Ga2TeSe2 (space group Cc, No. 9)
functional: r²SCAN with spin–orbit coupling
thermoelectric power of the undoped crystal at 900 K with density-of-states scattering: -631 uV/K

PdCu2Au2Zn2 (space group C2/m)
functional: r²SCAN
number of electrons in occupied 3d states per Zn atom: 10
occupied Zn 3d band centre relative to E_F: -7.59 eV

Mn4FeGa5 (space group P4/mmm, No. 123)
functional: r²SCAN
bulk modulus K: 108 GPa

Y2CrVO8 (space group F222)
functional: r²SCAN+U
Curie point T_c: 4.9 K
molecular-field ordering temperature: 6.3 K
Weiss temperature θ_W: 6.3 K
energy width of the spin-wave spectrum: 5.6 meV
D_sw: 19 meV Å²
exchange stiffness A: 0.05 pJ/m

ordered In1.5Ga0.5O3 (space group Ia-3, No. 206), Co atom occupying a Ga lattice site (Co_Ga)
functional: r²SCAN with HSE06 band edges
emission bandwidth at 300 K for electron capture by a center of charge +1: 0.48 eV

Sc3NbO (space group Pm-3m, No. 221)
functional: r²SCAN
zz component of the Sc electric-field-gradient tensor in its principal axis system: -1.95 ×10²¹ V/m²
Sc-site field-gradient asymmetry parameter: 0.00
abs(C_Q) for Sc: 10.4 MHz
highest-frequency Sc NQR line: 2.22 MHz
zz component of the Nb electric-field-gradient tensor in its principal axis system: 0.00 ×10²¹ V/m²
zz component of the O electric-field-gradient tensor in its principal axis system: 0.00 ×10²¹ V/m²

Gd3AlO (space group P4/mbm, No. 127)
functional: r²SCAN
maximum local moment m_max: 7.08 μB
volume magnetization μ_0M: 2.39 T
magnitude of the spin polarization at the Fermi level: 28 %
energy change from FM to the most stable non-FM ordering: 5 meV per magnetic atom

TaNb3Mo4 (space group Pmmm)
functional: r²SCAN
room-temperature resistivity: 4.9 μΩ-cm